La3Ni5P (Imma) by GGA-PBE => cell volume V 651.6 Å³, number of formula units Z 4
FeNiB2 (I41md) by r²SCAN => cell volume V (16 atoms) 128.3 Å³, volume per atom 8.020 Å³
RbKSrNb6Cl18 (R3) by HSE => cell volume V (hexagonal axes) 2061 Å³, number of formula units Z 3
Sr2(CO3)(SeO3) (Pm) by GGA-PBEsol => cell volume V (10 atoms) 139.9 Å³
Ta3As2Te2 (R3m) by r2SCAN+rVV10 => cell volume V (hexagonal axes) 445.8 Å³, number of atoms in the cell 21
AuNiSb (F-43m) by r2SCAN+rVV10 => cell volume V 216.4 Å³, number of atoms in the cell 12
HfPd7As2 (I4/mmm) by r²SCAN => cell volume V (Z = 2) 328.2 Å³
ordered In0.5Ga0.5O (P4mm) by rev-vdW-DF2 => cell volume V 64.86 Å³, number of atoms in the cell 4, volume per atom 16.21 Å³
V6CoSn (Pm-3) by r²SCAN => cell volume V 110.3 Å³, number of formula units Z 1, volume per atom 13.79 Å³
Ba2Zn2SiGe (P-6m2) by MACE-MPA-0 (machine-learned potential) => cell volume V (6 atoms) 168.3 Å³
PuS2Br2 (C2/m) by r2SCAN+rVV10 => cell volume V (20 atoms) 587.0 Å³
Sc4Rh5In (P4/mmm) by PET-OMAD-S+D3(BJ) (machine-learned potential) => cell volume V (Z = 1) 155.2 Å³
BaTlPb2 (P4/mmm) by r²SCAN => cell volume V (4 atoms) 133.3 Å³, volume per atom 33.33 Å³
Cu2MgTiS2Se2 (Fmm2) by r2SCAN+rVV10 => cell volume V (Z = 4) 667.5 Å³, volume per atom 20.86 Å³
Ge9Sn2Si (Cm) by GGA-PBEsol => cell volume V 585.7 Å³, number of formula units Z 2
Sr2WO5 (C2/c) by LDA => cell volume V 449.4 Å³, number of formula units Z 4
baddeleyite-type TiO2 (P21/c) by PET-OMat-S (machine-learned potential) => cell volume V (Z = 4) 119.7 Å³
SrScIr4 (F-43m) by SevenNet-l3i5 (machine-learned potential) => cell volume V 435.8 Å³, number of atoms in the cell 24, volume per atom 18.16 Å³
olivine Fe2GeS4 by r²SCAN => cell volume V (Z = 4) 523.6 Å³
Hg2TeS (P4/mmm) by GGA-PBE => cell volume V 103.5 Å³, number of formula units Z 1
HfZn (Pm-3m) by r²SCAN => cell volume V 35.26 Å³, number of atoms in the cell 2
Ca2MgSbAs (Cmc21) by OFR2 => cell volume V 527.1 Å³, number of atoms in the cell 20, volume per atom 26.36 Å³
BaPd2PAs (P4/mmm) by GGA-PBE => cell volume V 221.3 Å³, number of atoms in the cell 10
V72SnGe23N24 (Fmm2) by r²SCAN => cell volume V 5683 Å³, number of formula units Z 4